{"formula": "film of strontium(001) on Mo-terminated tungsten carbide-type molybdenum monocarbide (0001)", "xc": "r2SCAN+rVV10", "ideal work of separation (W_sep) [J/m²]": 1.63, "interfacial work of adhesion (bounded above by 2γ of the metal) [J/m²]": 0.84, "equilibrium contact angle [deg]": 0, "metal–substrate distance [Å]": 2.92}
{"formula": "SnSi(PO4)2", "sg": "C2/m", "xc": "DFT (r2SCAN)", "volume per atom [Å³/atom]": 11.7}